Simulation summary

| crystal | space group | theory | result |
|---|---|---|---|
| Sc-Ag-Sn compound ScAg4Sn | F-43m, no. 216 | DFT (PBEsol) | volume of the unit cell 455.5 Å³; number of atoms in the cell 24; volume per atom 18.98 Å³ |
| Cs2SbH | Cmcm, no. 63 | r2SCAN+rVV10 | cell volume V (Z = 4) 608.2 Å³ |
| Y-Sc compound Y5Sc3 | P4mm, no. 99 | DFT (r2SCAN) | unit cell volume 241.5 Å³; number of formula units Z 1; volume per atom 30.19 Å³ |
| ZrMo2N3 | P4/nmm | PET-OMat-S (machine-learned potential) | unit cell volume 128.9 Å³; number of formula units Z 2 |
| CsHgBrCl2 | P21/m, no. 11 | DFT (r2SCAN) | unit cell volume (Z = 2) 418.9 Å³ |
| hafnium chromium nitride (Hf3Cr2N5) | I4/mmm, no. 139 | r2SCAN+rVV10 | volume of the conventional unit cell (20 atoms) 216.1 Å³; volume per atom 10.80 Å³ |
| Y8C2Bi3Sb | Amm2, no. 38 | MACE-MPA-0 (machine-learned potential) | cell volume (Z = 2) 740.4 Å³ |
| In2GeTe6 | C2/c | r2SCAN+rVV10 | unit cell volume 1355 Å³; number of formula units Z 4 |
| Mn-Pt-Ga compound Mn3Pt4Ga | I4/mmm, no. 139 | DFT (r2SCAN) | conventional cell volume (16 atoms) 235.8 Å³ |
| CaNi4GeP2 | P4/mmm, no. 123 | DFT (r2SCAN) | conventional cell volume 110.0 Å³; number of formula units Z 1 |
| Ta-Nb-Zn compound TaNb3Zn4 | I4mm, no. 107 | hybrid DFT (HSE06) | conventional cell volume 271.6 Å³; number of formula units Z 2; volume per atom 16.98 Å³ |
| gallium telluride (Ga2Te3) | Imm2, no. 44 | DFT (r2SCAN) | unit cell volume 322.3 Å³; number of formula units Z 2 |
| gallium antimonide (GaSb) | Pa-3, no. 205 | DFT (r2SCAN) | volume of the conventional unit cell (16 atoms) 424.1 Å³; volume per atom 26.51 Å³ |
| ThN2 | I4/mmm | DFT (r2SCAN) | unit cell volume 79.20 Å³; number of formula units Z 2; volume per atom 13.20 Å³ |
| Be4Se3O | P-43m, no. 215 | DFT (LDA) | volume of the unit cell 107.9 Å³; number of atoms in the cell 8 |
| Ge2Sn | P3m1, no. 156 | DFT (PBE) | unit cell volume 168.0 Å³; number of atoms in the cell 6 |
| Zr6PdSn | P3 | hybrid DFT (HSE06) | cell volume (24 atoms) 510.1 Å³; volume per atom 21.25 Å³ |
| gamma-MoC | P-6m2 | WC | unit-cell volume (Z = 1) 20.43 Å³ |
| Hg2MgSeTe2 | I-4m2, no. 119 | DFT (PBE) | unit cell volume (12 atoms) 407.0 Å³ |
| Rb2SrP2O7 | C2/c, no. 15 | DFT (r2SCAN) | cell volume V (Z = 4) 780.0 Å³ |
| SrGa2Bi | P4/mmm | DFT (PBEsol) | unit cell volume 101.0 Å³; number of atoms in the cell 4 |
| magnesium zinc oxide (MgZn3O4) | P3m1, no. 156 | PET-MAD-S 1.6 (machine-learned potential) | cell volume V 94.40 Å³; number of formula units Z 1 |
| CdScPdNi | F-43m | r2SCAN-L | cell volume V (16 atoms) 263.6 Å³ |
| scandium gallium aluminum nitride (ScGaAlN3) | Imm2, no. 44 | DFT (PBEsol) | unit cell volume (12 atoms) 116.4 Å³ |